DFT results

formula  symmetry  functional  vibrational entropy at 50 K [J/(mol K)]  vibrational entropy at 100 K [J/(mol K)]  vibrational entropy at 200 K [J/(mol K)]  vibrational entropy at 298 K [J/(mol K)]  vibrational entropy at 600 K [J/(mol K)]  vibrational entropy at 1000 K [J/(mol K)]
monoclinic CdZnTeSe  No. 9  r2SCAN+rVV10  30.4  71.2  129.6  167.2  235.6  286.4